Simulation summary

apatite-type pentastrontium chloride tris(phosphate), T = 300 K | r2SCAN | frequency below which phonons contribute 50% of κL in 100 nm grains 45 cm⁻¹ | frequency below which phonons contribute 90% of κL in 100 nm grains 158 cm⁻¹
Sr2RuO4 (SRO214) (I41/acd) | r2SCAN | largest sphere-integrated spin magnetic moment 1.10 μ_B | energy of the most stable non-altermagnetic spin configuration with respect to the most stable altermagnetic one -185 meV per magnetic atom